orthorhombic SnCu2Te3 (space group Imm2), biaxially strained by +1% in the (010) plane by PBEsol → theoretical band gap 0.0 eV
BaFeF4 (space group Cmc21) by PBE+D3 (remark: of the electrons alone, at long wavelengths) → refractive index 1.67, birefringence 0.0880
orthorhombic TaAg3S4 (space group Pmn2_1) by r²SCAN → field gradient Vzz (Ta) 1.46 ×10²¹ V/m², field gradient's asymmetry (Ta) 0.05, quadrupole coupling size (Ta) 112 MHz, highest NQR line (Ta) 24.0 MHz
tetragonal Au2AgAsTe4 (space group I-42m) by PET-MAD-S 1.6 (machine-learned potential) → formation energy 0.0 eV/atom